First-principles data

Sc$_3$SbSe$_2$ [C2/c] by r2SCAN -> magnetic moment per atom 0.0 μ_B/atom
Mg3Cu5 [Cmmm] by r2SCAN -> lightness in the CIE L*a*b* color space 84, a* (CIELAB colour) 3, CIE b* -5, C* (CIELAB color) 6
Ti$_8$Al$_2$BiSb [P-1] by HISS -> electronic DOS in a window of about ±0.4 eV centered on the Fermi energy 0.561 states/eV per atom, ΔH$_{mix}$ relative to Ti$_4$AlSb (C2/m) and Ti$_4$AlBi (C2/m) 1.645 meV per atom
Sc$_3$InS$_6$ [R3], S-site N, site 9b at 0.0 0.69 0.6, in the growth that favours it most by r2SCAN with HSE06 band edges (remark: further charges may be stable) -> E$_{form}$ at the VBM (q = +3) 1.60 eV, E$_{form}$ at the VBM (q = +2) 2.02 eV, E$_{form}$ at the VBM (q = +1) 2.30 eV, E$_{form}$ at the VBM (q = -1) 3.22 eV
beryllium telluride (100) (F-43m) deposited on zinc silicon arsenide (100) (I-42d), fit 4 by r2SCAN+rVV10 -> work of separation 2.48 J/m2, smallest atom-to-atom distance between the two slabs 2.22 angstrom
Ba2Rh5Si4 [Fmmm] by r2SCAN -> elastic constant C$_{44}$ 55.1 GPa, elastic constant C$_{55}$ 80.7 GPa, elastic constant C$_{66}$ 34.8 GPa
FeSbO$_4$ (iron(III) antimonate) [Cmmm] by r2SCAN+U -> electron effective mass for density of states calculations 0.56 m₀, effective density of states in the conduction band at 300 K 1e+19 per cm³, separation between the lowest conduction band and the next one of the same spin 0.48 eV, effective mass of holes 2.6 m₀, m*$_{DOS}$,h 5.0 m₀, effective density of states in the valence band at 300 K 2.8e+20 per cm³
Ba$_3$CaSe$_4$ [Cmmm] by HSE06 -> computed smallest direct band-gap energy E$_g$,dir 2.76 eV, computed band gap including spin-orbit coupling 2.58 eV, computed direct gap E$_g$,dir with spin-orbit coupling included 2.61 eV
CaCu8P4 [I4/m] by r2SCAN -> worst-axis resistivity scaling figure of merit ρ$_0$ × λ 30.7 ×10⁻¹⁶ Ω m²
Cs2Tl3Pb [C2/c] by r2SCAN -> Cs-site V$_{zz}$ 6.26 ×10²¹ V/m², (V$_{xx}$ − V$_{yy}$)/V$_{zz}$ at the Cs site 0.24, Cs quadrupolar coupling constant C$_Q$ (absolute value) 0.519 MHz, highest Cs NQR frequency 0.111 MHz, Pb-site V$_{zz}$ -20.4 ×10²¹ V/m², (V$_{xx}$ − V$_{yy}$)/V$_{zz}$ at the Pb site 0.37
BeS (beryllium sulphide) [P4$_2$/mnm], +4.5% biaxial strain in the (001) plane by B3PW91 -> computed smallest valence-to-conduction band gap at the same k-point 5.618 eV
yttrium orthoaluminate (001) (Pnma) deposited on iridium oxide (100) (P4$_2$/mnm) by r2SCAN+rVV10 (remark: this method missed its lab check) -> cross-plane DC dielectric constant of the film 17.2
K2Cd2O3 [P21/c] by r2SCAN -> elastic constant C$_{46}$ 2.4 GPa
gallium nitride/aluminum nitride heterojunction, (0001) orientation, at the in-plane lattice constant of Al$_{0.9375}$Ga$_{0.0625}$N by HSE06 + SOC -> CBM of AlN relative to GaN 1.413 eV, computed band gap E$_g$ of GaN 3.322 eV, computed band gap E$_g$ of AlN 5.602 eV; vs experiment: the interface of GaN with AlN (wurtzite): conduction band offset 2 eV (in size, (0001) face)
YCuS2 [Pnma], electrons by HSE06 + SOC -> (S²σ/τ)_max at T = 300 K 16 ×10¹⁰ W/(m K² s), (S²σ/τ)_max at T = 600 K 35 ×10¹⁰ W/(m K² s), (S²σ/τ)_max at T = 900 K 58 ×10¹⁰ W/(m K² s)
MoPdPt [Pmmn] by r2SCAN -> worst-axis resistivity scaling figure of merit ρ$_0$ × λ 17.2 ×10⁻¹⁶ Ω m²
Pd$_5$Cu$_2$Sn [I4/mmm] by r2SCAN -> lightness in the CIE L*a*b* color space 81, a* (CIELAB colour) 1, CIE b* 7, C* (CIELAB color) 7
Li$_2$MgGeO$_4$ (lithium magnesium germanate) [Pmn2$_1$], at 600 K by r2SCAN -> a-axis lattice thermal conductivity 11 W/m-K, LTC along the b-axis 5.2 W/m-K, lattice thermal conductivity along the c axis 8.9 W/m-K
Gd$_6$Cu$_2$ZnAg$_3$ [I4mm] by PBEsol -> single-crystal elastic constant C13 58.21 GPa, single-crystal elastic constant C33 89.88 GPa, single-crystal elastic constant C44 36.69 GPa, maximum spin magnetic moment on a single atom 7.094 μ_B, Hill-averaged Poisson ratio 0.329, v$_L$ (polycrystal) 3.375 km/s
iron trigallide (001) (P4$_2$/mnm)/lithium orthotantalate (001) (C2/c) heterojunction by r2SCAN+rVV10 with HSE06 band edges -> VBM of FeGa$_3$ relative to Li$_3$TaO$_4$ 3.78 eV, CBM of FeGa$_3$ relative to Li$_3$TaO$_4$ -1.45 eV
AgVP$_2$Se$_6$ [P1] by HSE06 -> computed monolayer energy gap 1.63 eV
KRbAl2Se4 [Pm] by HSE06 -> computed smallest valence-to-conduction band gap at the same k-point 3.760 eV
RbNp2F11 [Ibam] by r2SCAN -> E_above_hull 3 meV per atom, atomization energy per atom 4.93 eV per atom, density 4.35 g/cm^3, DFT+SOC formation energy -3.586 eV per atom
Sc$_2$ZrCu$_3$ [P4/mmm] by r2SCAN -> Sc–Cu nearest-neighbor distance 2.79 angstrom, Zr–Cu nearest-neighbor distance 2.84 angstrom